Computed values

crystal; space group; system; theory; remark; result; experimental value
NbSiAs; P4/nmm; p-type carriers; HSE06 with spin–orbit coupling; -; "Seebeck coefficient at 300 K (doping 1e+18 per cm³) 2 μV/K; Seebeck coefficient at 300 K (doping 1e+19 per cm³) 3 μV/K; Seebeck coefficient at 300 K (doping 1e+20 per cm³) 7 μV/K; Seebeck coefficient at 300 K (doping 1e+21 per cm³) 13 μV/K"; -
Li2SrGeO2S2; C2; -; r2SCAN; -; "electrons per atom (filled shells, Ge 4s) 0.8; band centre from the valence band top (filled shells, Ge 4s) -7.63 eV; electrons per atom (filled shells, Ge 4p) 1.6; band centre from the valence band top (filled shells, Ge 4p) -4.87 eV; electrons per atom (filled shells, O 2p) 5.2; band centre from the valence band top (filled shells, O 2p) -2.28 eV"; -
Cu2BaS2; Fddd; -; r²SCAN shifted to the HSE06 gap; -; "calculated onset above band gap 0.11 eV; onset of direct absorption at 10 per μm 2.63 eV; direct absorption at 589 nm 0.36 per μm; efficiency of an ideal solar cell 0.5 μm thick by direct absorption 18.7 %"; -
zinc-blende InSb; -; selenium dopant on an indium site, 1/16 substitution; HSE06; -; "calculated widest gap near the Fermi level 0.802 eV; calculated gap between filled and empty levels 0.000 eV"; undoped InSb (zincblende, F-43m): band gap = 0.17 eV (300 K)
Re2Tl3OBr10; I4/mmm; -; HSE06; -; calculated least direct gap 1.12 eV; -
Al3CrCa2; P63/mmc; -; r2SCAN; -; "plasma frequency 4.14 eV; rms Fermi velocity 6.05 ×10⁵ m/s; resistivity times mean free path 18.2 ×10⁻¹⁶ Ω m²; lowest plasma frequency 0.93 eV; highest plasma frequency 5.02 eV; resistivity times mean free path along best axis 12.5 ×10⁻¹⁶ Ω m²"; -
NaLuS2; R-3m; -; rVV10; -; calculated least direct gap 3.18 eV; -
γ-Nb4N3; I4/mmm; N 1s core level, reference: TiN, in space group 225; r2SCAN; -; "binding energy from the Fermi level 397.55 eV; binding energy shift 0.38 eV; initial state part of the shift 0.36 eV; screening part of the shift 0.02 eV"; -
RbC4O3SF9; P21/c; -; HSE06; -; calculated layer band gap 7.60 eV; -
trirutile VTa2O6; -; -; GW (G₀W₀@r²SCAN); -; "quasiparticle weight at valence top 0.59; quasiparticle weight at conduction bottom 0.74"; -
InZn3Ag4La2; P-4m2; -; r2SCAN; -; "plasma frequency 4.75 eV; rms Fermi velocity 5.18 ×10⁵ m/s; resistivity times mean free path 12.1 ×10⁻¹⁶ Ω m²; lowest plasma frequency 4.10 eV; highest plasma frequency 5.04 eV; resistivity times mean free path along best axis 10.5 ×10⁻¹⁶ Ω m²"; -
SrCaAg2Cl6; R3; -; r²SCAN+rVV10; -; "mean Bader basin volume (Ag) 19.8 Å³; mean Bader basin volume (Sr) 18.8 Å³; mean Bader basin volume (Ca) 13.2 Å³; mean Bader basin volume (Cl) 31.5 Å³"; -
Ga4Pd2IrBa; R-3m; -; r2SCAN; -; "nearest neighbours (Pd–Ga) 2.61 Å; nearest neighbours (Ir–Ga) 2.62 Å; nearest neighbours (Ba–Ga) 3.37 Å"; -
Co4NiTi; F-43m; -; r²SCAN+rVV10; doubtful; calculated band gap 0.0 eV; -
orthorhombic SnS; Pnma; p-type carriers; r²SCAN with spin–orbit coupling; The undoped crystal's own electrons and holes change the coefficient by 10 μV/K or more up to 10¹⁸ per cm³ at 900 K, and the second set's often at heavier doping and lower temperature too. Those values hang on the gap, and on giving electrons and holes the same relaxation time. r2SCAN usually makes a gap too narrow. HSE06 gives these bands a gap of 1.17 eV; "Seebeck coefficient at 300 K (doping 1e+18 per cm³) 506 μV/K; Seebeck coefficient at 300 K (doping 1e+19 per cm³) 311 μV/K; Seebeck coefficient at 300 K (doping 1e+20 per cm³) 137 μV/K; Seebeck coefficient at 300 K (doping 1e+21 per cm³) 34 μV/K"; -
Ca4Sb6O19; I23; -; r2SCAN; -; volume 14 Å³ per atom; -
CuAsS2; Pnma; -; r2SCAN; -; formation energy -0.2 eV per atom; -
C6H2N6O2; P21/c; -; r²SCAN+rVV10 shifted to the HSE06 gap; -; "refractive index at long wavelengths 1.88; electronic permittivity 3.52; refractive index at 589 nm 1.94; birefringence at long wavelengths 0.344; birefringence at 589 nm 0.375; Abbe number 19"; -
ZnBeGe2As4; I-42m; -; r2SCAN; without LO-TO splitting; highest zone-center phonon frequency 522 cm⁻¹; -
Sc6AsP2Te3; C2/m; -; r2SCAN; -; "mean Bader charge (Sc) 1.62 e; mean Bader charge (As) -1.86 e; mean Bader charge (P) -1.99 e; mean Bader charge (Te) -1.31 e"; -
BaO6; C2/c; -; r2SCAN; -; "hole mass (at 28° from c) 1.9 m_e; hole mass (along b) 2.2 m_e; hole mass (at 28° from the normal to the bc plane) 3.4 m_e"; -
UTlCsBr6; P-31c; -; HSE06; -; sizes of the largest moments within atomic spheres (U) 1.95 μB; -
CaF2; Pnma; F vacancy, site 4c at 0.48 0.25 0.84; DD-RSH-CAM; -; "transition level above valence band (+1/0) 10.06 eV; transition level below conduction band (+1/0) 3.57 eV; transition level above valence band (0/-1) 11.19 eV; transition level below conduction band (0/-1) 2.43 eV"; -
BaLaPt8B2; P6/mmm; -; r2SCAN; -; "states at the Fermi level per eV per atom of its element (Ba 5d) 0.12; states at the Fermi level per eV per atom of its element (La 5d) 0.20; states at the Fermi level per eV per atom of its element (La 4f) 0.027; states at the Fermi level per eV per atom of its element (Pt 5d) 0.23; states at the Fermi level per eV per atom of its element (B 2p) 0.16"; -